Calculated properties

Within r2SCAN, against HSE06's band edges, lithium in an interstitial position in monoclinic Ir₃Si₅ (P2₁/c) is found to have a donor transition level below the conduction band minimum of 0.19 eV, an acceptor ionization energy ΔE_A from the valence band edge of 1.31 eV and a deepest defect level measured from the nearest band edge of 0.19 eV.
Within PBE0, In2GaAlP3As (Cm) (on the lattice of In2GaAlP3Sb) is found to have a computed direct band gap of 2.001 eV.
rhombohedral Bi₆In₈Sr (R3̄) was studied in r2SCAN+rVV10, where its In–Bi nearest-neighbor distance equals 3.06 Å and its Sr–Bi nearest-neighbor distance equals 3.50 Å.
Interstitial Ge in Hf3GeO8 (P-43m) (in the growth that favours it most) was studied in r2SCAN with HSE06 band edges, where its formation energy E_f of the defect with charge +4 for a Fermi level at the top of the valence band equals -5.84 eV, its formation energy E_f of the defect with charge +2 for a Fermi level at the top of the valence band equals 0.56 eV, its formation energy E_f of the defect with charge +1 for a Fermi level at the top of the valence band equals 4.82 eV, its formation energy E_f of the defect with charge 0 for a Fermi level at the top of the valence band equals 7.84 eV and its formation energy E_f of the defect with charge -1 for a Fermi level at the top of the valence band equals 11.83 eV.
tetragonal V₄C (I4₁/amd) was studied in r2SCAN, where its number of electrons outside the atoms per formula unit equals 0.03.
Within r2SCAN, hexagonal Ag₂K (P6₃/mmc) is found to have a plasma frequency of 4.65 eV, a Fermi-surface rms average of v_F of 8.86 ×10⁵ m/s, a ρ·λ of 20.4 ×10⁻¹⁶ Ω m², a ħω_p,min of 4.53 eV, a plasma frequency along the direction where it is highest of 4.70 eV and a ρλ product along the best axis of 19.5 ×10⁻¹⁶ Ω m².
Within r2SCAN+rVV10 with HSE06 band edges, Fm-3m CdF2(110) on Pmc21 AlGaN2(100) [wurtzite (11-20)] is found to have a valence band offset ΔE_v (positive if lower in the substrate) of -3.46 eV and a conduction band offset ΔE_c (positive if lower in the substrate) of -2.62 eV.
Within SCAN0, tetragonal ordered Ga₀.₅Al₀.₅N (P4/nmm) (at a pressure of 5 GPa) is found to have a computed direct band gap of 4.950 eV.
The (011) surface plane of triclinic AuCuF₄ (P1̄) (top layer a half-occupied layer of Cu, then F, from the bulk band edges) was studied in HSE06, where its surface ionization potential (IP) equals 8.9 eV.
tetragonal BaTe₃ (P4̄2₁m) was studied in HSE06, where its computed minimum direct band gap equals 1.60 eV and its computed E_g (with SOC) equals 1.40 eV.
Within r2SCAN, FePt6In (P4/mmm) is found to have a V_zz(Fe) of 0.56 ×10²¹ V/m², a V_zz(In) of 1.91 ×10²¹ V/m², an indium electric field gradient (EFG) asymmetry parameter of 0.13, an In NQCC (absolute value) of 35.7 MHz and a frequency of the uppermost In NQR line of 5.95 MHz.
Cc Cu2SiS3(010) on P-3m1 SrMg2As2(0001) was studied in r2SCAN+rVV10 with HSE06 band edges, where its valence band offset ΔE_v (positive if lower in the substrate) equals 0.09 eV and its conduction band offset ΔE_c (positive if lower in the substrate) equals 0.73 eV.
Within r2SCAN, orthorhombic Pt₅RuSc₆ (Cmmm) (remark: metallic, and in good metals electrons carry most of the heat) is found to have a Pugh's ratio B/G of 4.39, a longitudinal elastic wave velocity (v_l) of 4.31 km s⁻¹, a v_t of 1.80 km s⁻¹, an average elastic wave velocity v_m of 2.03 km s⁻¹, a Debye temp. of 234 K and a minimum lattice thermal conductivity of 0.65 W/m·K.
tetragonal InSb (P4₂/mnm) was studied in r2SCAN+rVV10, where its occupied Sb 5p band center relative to the valence band maximum equals -2.43 eV.
AgZnAl2 (P4mm) was studied in r2SCAN, where its silver 4d occupation number per atom equals 9.8, its E_F-referenced center of mass of the occupied Ag 4d partial DOS equals -5.60 eV, its zinc 3d occupation number per atom equals 10, its E_F-referenced center of mass of the occupied Zn 3d partial DOS equals -7.83 eV, its aluminum 3p occupation number per atom equals 2.4 and its E_F-referenced center of mass of the occupied Al 3p partial DOS equals -4.38 eV.
SrYCoO4 (C2) was studied in r2SCAN+U, where its V_zz(Sr) equals -4.53 ×10²¹ V/m², its strontium electric field gradient (EFG) asymmetry parameter equals 0.24, its Sr NQCC (absolute value) equals 33.4 MHz, its frequency of the uppermost Sr NQR line equals 5.54 MHz, its V_zz(Y) equals -6.88 ×10²¹ V/m² and its yttrium electric field gradient (EFG) asymmetry parameter equals 0.29.
Within r2SCAN+D3(BJ), monoclinic CdV₂Cl₆ (C2/m) (remark: not the ground state) is found to have an isotropic shear modulus μ (Hill approximation) of 12.98 GPa, a Hill Young's modulus E_H of 33.18 GPa, a largest single-site spin moment (m_max) of 2.622 μB and a ν (Hill average) of 0.278.
Within r2SCAN, trigonal Mn₂CaAs₂ (P3̄m1) is found to have a mass per unit volume of 4.62 g cm⁻³, a formation energy ΔE_cp relative to the most competing phases of -117 meV/atom and a cohesive energy per atom of 3.77 eV atom⁻¹.
Within r2SCAN+rVV10, the 119Sn Mössbauer spectrum of CaSnSb2 (I4/mcm) is found to have a Sn Mössbauer isomer shift with respect to CaSnO₃ or SnO₂ of 2.21 mm/s, a tin quadrupole splitting Δ of -0.11 mm/s, a V_zz(Sn) of 1.35 ×10²¹ V/m² and a tin electric field gradient (EFG) asymmetry parameter of 0.00.
monoclinic CoAgF₅ (C2/m) was studied in HSE06, where its computed minimum direct band gap equals 2.86 eV.
monoclinic Mo₂CaO₇ (P2₁) was studied in HSE06, where its formation energy per atom equals -2.2 eV atom⁻¹.
Ag2CuSiS4 (I-4) was studied in HSE06, where its computed E_g (one spin channel) equals 2.98 eV.
An oxygen-on-nitrogen antisite next to a boron-for-silicon substitution in sinoite (Si₂N₂O) was studied in HSE06, where its metastable acceptor ionization energy (0/-) equals 6.21 eV, its metastable (0/-) CTL below the CBM equals 0.40 eV, its metastable (-/2-) CTL above the VBM equals 5.23 eV and its metastable (-/2-) CTL below the CBM equals 1.38 eV.
Within Boltzmann equation in PET-MAD, on a structure that the potential relaxed and DFT didn't, ZnBeTe2 (I-42d) (temperature: 300) is found to have a coherence fraction κ_C/κ_L at 300 K (MLIP, BTE) of 0.77 %, a 4-phonon scattering normalised by total scattering for heat-transporting modes at 300 K (phonon Boltzmann equation, MLFF) of 9.5 %, a phonon mean free path at 50% cumulative lattice thermal conductivity at 300 K (BTE, machine-learning potential) of 289.4 nm, a MLIP lattice thermal conductivity in the a direction at 300 K from the phonon BTE of 17.95 W/m·K, a κ_lat along the b axis at 300 K from the phonon Boltzmann equation with a machine-learned potential of 17.95 W/m·K and a lattice thermal conductivity along [001] at 300 K obtained by solving the BTE with MLIP force constants of 16.13 W/m·K.
Within r2SCAN, ZrRh2Si2 (I4/mmm) is found to have a plasma frequency of 5.24 eV, a Fermi-surface rms average of v_F of 6.75 ×10⁵ m/s, a ρ·λ of 12.6 ×10⁻¹⁶ Ω m², a ħω_p,min of 4.39 eV, a plasma frequency along the direction where it is highest of 6.62 eV and a ρλ product along the best axis of 8.35 ×10⁻¹⁶ Ω m².
Within r2SCAN with HSE06 band edges, the tellurium vacancy in monoclinic CuYTeS (P2₁/c) (remark: further charges may be stable) is found to have a (2+/0) CTL above the VBM of 0.60 eV and a (2+/0) CTL below the CBM of 0.54 eV.
The magnesium vacancy in clinoenstatite (MgSiO₃) (Wyckoff position 4e at (0.24, 0.01, 0.46)) was studied in HSE06, where its (-/2-) CTL above the VBM equals 1.84 eV and its (-/2-) CTL below the CBM equals 4.89 eV.
Within r2SCAN+rVV10, monoclinic C₁₃H₁₀N₂O₄ (P2₁) is found to have an electron effective mass along [010] of 1.8 m0 and an electron mass parallel to the a-axis of 5.0 m0.
PrNiSn2 (Cmcm) was studied in r2SCAN, where its formation energy per atom equals -0.7 eV atom⁻¹.
Within r2SCAN, monoclinic HfCu₂TeSeS (C2/m) is found to have a convex hull distance ΔE_hull of 70 meV/atom, a cohesive energy per atom of 4.46 eV atom⁻¹, a mass per unit volume of 6.58 g cm⁻³ and a formation energy with SOC of -0.802 eV atom⁻¹.
a-ZrO₂-La₂O₃-SiO₂-Y₂O₃ (molar ratio 49.1:13.8:25.2:11.9) was studied in r2SCAN+rVV10 (remark: a learned potential made the glass), where its average Born effective charge of La equals 4.20 e, its average Born effective charge of O equals -2.35 e, its average Born effective charge of Si equals 3.30 e, its average Born effective charge of Y equals 3.84 e and its average Born effective charge of Zr equals 4.88 e.
tetragonal IrCoBaP₂ (I4̄m2) was studied in r2SCAN, where its net magnetic moment μ equals 0.0 μB per atom.